First-principles data

Compound; Space group; Method; Relative energy vs. the P21/c polymorph [meV atom⁻¹]
strontium orthogermanate; P21/m; PBEsol; 64.74